{"formula": "rhombohedral Ca₃Ni₇Pd₂", "sg": "R-3m, no. 166", "xc": "r2SCAN", "unit cell volume (hexagonal axes) [Å³]": 541.8, "number of formula units Z": 3}
{"formula": "rhombohedral lunar caustic", "sg": "R-3c, no. 167", "xc": "PBEsol+U", "unit cell volume (hexagonal axes, 30 atoms) [Å³]": 384.4, "volume per atom [Å³]": 12.81}
{"formula": "BaZn2Ge2", "sg": "Fmmm", "xc": "MACE-MPA-0 (machine-learned potential)", "unit cell volume [Å³]": 449.4, "number of formula units Z": 4, "volume per atom [Å³]": 22.47}
{"formula": "rhombohedral bismuth(III) bromide", "sg": "R-3, no. 148", "xc": "HSE06+D3", "unit cell volume (hexagonal axes, 24 atoms) [Å³]": 812.2, "volume per atom [Å³]": 33.84}